Computed values

Crystal, Space group, System, Method, Remark, Result
rhombohedral B2Ba3Pd7, "R-3m, rhombohedral", -, r2SCAN, -, free-carrier plasma energy without interband screening 2.54 eV; unscreened plasma energy (minimum over polarisation directions) 2.19 eV; energy of the lowest plasmon mode 15.81 eV; solar absorptivity of the opaque material 50 %; VLT (10 nm film) 31 %; spectral width of the indefinite-permittivity range 0.00 eV
SrCaPt2Ge2Si4, Amm2, -, optB88-vdW, -, volume per atom 19.3 Å³ per atom
La2Zr2O7, Cmc21, "(100) surface, ending in La2Zr2O7 over La2Zr2O7, from the bulk band edges", r2SCAN, -, VBM depth below vacuum 5.41 eV
tetragonal O32WZr15, "I-42m, tetragonal", -, r2SCAN, the magnetic order is undecided, maximum on-site magnetic moment 0.91 μB; volume magnetization μ_0M 0.04 T; FM stabilisation energy against the most favourable competing order 0.0 meV per magnetic atom
tetragonal O4Sn2Ti, "P4_2/mbc, tetragonal", "O vacancy (V_O), Wyckoff position 8g (0.34, 0.84, 0.25), chemical potential limit giving the lowest defect formation energy", r2SCAN with HSE06 band edges, further charges may be stable, formation energy at the VBM for charge state +2 -0.42 eV; formation energy at the VBM for charge state +1 0.31 eV
monoclinic yttrium pentaphosphide, "P2_1/m, monoclinic", -1.6% strain applied along the [010] axis, HSE06, -, lowest zone-center optical phonon frequency (negative if imaginary) 108.1 cm^-1
tetragonal LaMg4, "I4/m, tetragonal", -, r2SCAN, -, spectral width of the indefinite-permittivity range 0.00 eV; mean imaginary dielectric constant ε₂ due to interband transitions at wavelengths of 800 to 2500 nm 51
NbSn2/SiGe(100) contact, -, -, r2SCAN, -, interface energy per unit area 0.94 J/m^2
V0.25Cr0.75, Im-3m, random alloy, r2SCAN, -, average V–V nearest-neighbor distance 2.58 angstrom; average V–Cr bond length 2.57 angstrom; average Cr–Cr nearest-neighbor distance 2.56 angstrom
hexagonal AlC2Nb3, "P6_3/mmc, hexagonal", -, r2SCAN, -, average self-force constant of Nb 284 N/m; average self-force constant of Al 103 N/m; average self-force constant of C 258 N/m
bcc tungsten(110)/BaAgSb(10-10) stack, -, -, r2SCAN+rVV10, -, shortest nearest-neighbor distance across the interface 2.71 angstrom; dipole potential step across the interface 1.22 eV
hexagonal diamond silicon, -, "Te at a substitutional site (Te_Si), 1 out of 72", vdW-DF-C09, doubtful: it includes the strain energy of another functional's geometry, substitution energy E_sub 1.67 eV